PbPuO4 [Pbcm] / DFT-r2SCAN / net magnetic moment μ: 0.33 μB per atom
DyHoCBr2 [No. 156] / r2SCAN+rVV10 / ab-plane hole mass: 1.1 m_0 / hole eff. mass (c direction): 22 m_0
CaYFe2O6 [No. 31] / r2SCAN+U / band-gap shift per unit pressure: -18.6 meV/GPa / calculated hydrostatic deformation potential of the gap (dE_g/dlnV): 3.11 eV / calculated slope of the minimum direct gap vs. ln(V/V0): 2.76 eV / d(log moment)/d(log volume): 0.23 / B: 167 GPa
NaAc(SO4)2 [No. 2] / DFT-r2SCAN / average electron effective mass: 0.49 m_0
vysotskite (palladium sulfide) / DFT-r2SCAN / volumetric mass density: 6.61 g/cc / formation energy with respect to competing phases: -128 meV/atom / cohesive energy: 3.99 eV per atom; vs experiment: density = 6.6 g/cm³ (B34), cohesive energy = 3.8 eV per atom
SnHfSi2O8 [No. 10], on the lattice of SnGeSi2O8 / HSE06+BSE / lowest direct exciton binding energy: 0.616 eV / refractive index at 589 nm including excitonic effects: 1.916
BaEuAg2Te2F2 [P4mm] / DFT-r2SCAN / energy above hull (E_hull): 19 meV/atom / cohesive energy: 4.16 eV per atom / volumetric mass density: 6.99 g/cc / energy of formation including the spin-orbit interaction: -2.126 eV per atom
Cd2SeS [P3m1], Cr on Cd's site, site 1b at 1/3 2/3 0.48, in the growth that favours it most / r2SCAN+rVV10 with HSE06 band edges / midgap formation energy: 1.07 eV
Ca4P6O19 [P-1], interstitial H / r2SCAN with HSE06 band edges / E(-1/+1) - E_VBM: 4.28 eV / E_CBM - E(-1/+1): 3.15 eV
Mg2Ag3PdAl4 [No. 1], +1.6% uniaxial strain along [100] / PET-MAD-S 1.6 (machine-learned potential) (remark: doubtful) / E_strained − E_unstrained: 1.392 meV/atom / σ_uniaxial (tensile > 0): 1.602 GPa
Sr2NbO4(100) [No. 139], 4.0 Å film / HSEsol / calculated electronic band gap: 0.00 eV
SrAlSi5O2N7(010) [No. 1] / DFT-r2SCAN / surface energy: 1.79 J/m^2